Calculated properties

According to PBEsol, orthorhombic HfMoSi in Pnma has a cell volume of 194.0 Å³, a number of formula units Z of 4 and a volume per atom of 16.17 Å³. At the LDA level, CoPd in P-3m1 shows a cell volume of 49.41 Å³ and a number of atoms in the cell of 4. According to r²SCAN, A15 Ta3Au has a cell volume (Z = 2) of 141.4 Å³ and a volume per atom of 17.68 Å³. According to PET-MAD-S 1.6 (machine-learned potential), trigonal MgHgZnS3 in P3m1 has a cell volume (6 atoms) of 110.5 Å³. At the PBEsol level, orthorhombic V3GeC in Cmcm shows a cell volume of 234.0 Å³ and a number of formula units Z of 4. At the rev-vdW-DF2 level, Hf2PtS6 in R-3 shows a cell volume (hexagonal axes, 27 atoms) of 569.4 Å³. At the LDA level, Ag2ZnGeSe2S2 in C2 shows a cell volume (16 atoms) of 348.5 Å³. According to N12, trigonal SnTi3C2Se2 in P3m1 has a cell volume of 116.8 Å³ and a number of formula units Z of 1. According to MACE-MPA-0 (machine-learned potential), orthorhombic calcium fluoride in Pnma has a cell volume (12 atoms) of 155.5 Å³. According to r²SCAN, tetragonal Y2SbO2 in I4/mmm has a cell volume (10 atoms) of 196.2 Å³. According to r²SCAN, monoclinic Sn3VO5 in P21/c has a cell volume of 1148 Å³ and a number of formula units Z of 8. According to PBEsol, SrTaNiAs2 in I-4m2 has a cell volume (Z = 2) of 201.1 Å³ and a volume per atom of 20.11 Å³. According to optB86b-vdW, hexagonal CsAcSe2 in P63/mmc has a cell volume (8 atoms) of 302.8 Å³. At the PBE level, tetragonal Pu3Ru2Hg in P4/mmm shows a cell volume of 258.6 Å³, a number of atoms in the cell of 12 and a volume per atom of 21.55 Å³. According to r²SCAN+rVV10, tetragonal Na2Li4S3 in P4/nmm has a cell volume (Z = 2) of 297.7 Å³ and a volume per atom of 16.54 Å³. At the HSE06 level, orthorhombic Th2TiO6 in Ccce shows a cell volume (36 atoms) of 481.3 Å³ and a volume per atom of 13.37 Å³. At the LDA level, trigonal W2SeTe3 in P3m1 shows a cell volume (6 atoms) of 136.3 Å³. According to PET-MAD-S 1.6 (machine-learned potential), monoclinic BaSrCa2Zn4Ge4 in C2/m has a cell volume of 569.7 Å³, a number of atoms in the cell of 24 and a volume per atom of 23.74 Å³. According to HSE06, tetragonal K2NaNbSe4 in I-42m has a cell volume (16 atoms) of 489.7 Å³. According to r²SCAN, orthorhombic Hf3Zr2TiCu6 in Cmm2 has a cell volume of 395.5 Å³, a number of atoms in the cell of 24 and a volume per atom of 16.48 Å³. At the r²SCAN level, LaScPd2Ga2 in P-3m1 shows a cell volume (6 atoms) of 120.3 Å³. At the PET-OMat-S (machine-learned potential) level, orthorhombic VWIr10 in Imm2 shows a cell volume (Z = 2) of 347.2 Å³. According to OFR2, YInCO in P63mc has a cell volume (Z = 2) of 123.9 Å³. According to MACE-MPA-0 (machine-learned potential), rhombohedral Mo6NiSe8 in R-3 has a cell volume (hexagonal axes, Z = 3) of 912.8 Å³. According to LDA, tetragonal ScRhAu2 in P4/mmm has a cell volume (Z = 1) of 63.22 Å³ and a volume per atom of 15.81 Å³. According to optB88-vdW, Pb2CdS2Se in P-3m1 has a cell volume of 153.6 Å³ and a number of atoms in the cell of 6. According to PBEsol, zinc blende gallium antimonide has a cell volume of 228.8 Å³ and a number of atoms in the cell of 8. According to TPSS, orthorhombic BaCaSn2O6 in Amm2 has a cell volume of 278.8 Å³ and a number of formula units Z of 2. According to r²SCAN, hexagonal Ba2SrCl6 in P-62m has a cell volume of 251.2 Å³, a number of atoms in the cell of 9 and a volume per atom of 27.91 Å³. At the r²SCAN level, cubic potassium auride oxide in Pm-3m shows a cell volume of 142.9 Å³, a number of formula units Z of 1 and a volume per atom of 28.59 Å³. According to PBE, tetragonal BaZnSbF in P4/nmm has a cell volume of 197.8 Å³ and a number of formula units Z of 2. At the LDA level, SnGeSe2 in Cmc21 shows a cell volume of 383.9 Å³, a number of formula units Z of 4 and a volume per atom of 23.99 Å³.